Simulation summary

* Si2ON2 in Cmc21, B substituting for N: HSE06 hybrid DFT (remark: further charges may be stable) zero-phonon line for electron capture in charge state 0 3.40 eV, relaxation energy for electron capture in charge state 0 0.96 eV, average phonon energy for electron capture in charge state 0 95 meV, lower limit on the Huang–Rhys factor for electron capture by a center of charge 0 10.1, classical barrier for nonradiative electron capture in the 0 charge state 1.55 eV, emission maximum assuming radiative electron capture by a center of charge 0 2.44 eV